Simulation summary

Q: What does r2SCAN give for Ba2Pt6ZnGe in #12?
A: The imaginary part of the interband dielectric function at 3 eV is 14 and the imaginary part of the interband dielectric function at 5 eV is 5.0.

Q: What does r2SCAN give for zinc sulphide in #156 (evaluated at temperature T = 600 K)?
A: The frequency at 50% cumulative lattice thermal conductivity is 54 cm^-1 and the frequency at 90% cumulative lattice thermal conductivity is 106 cm^-1.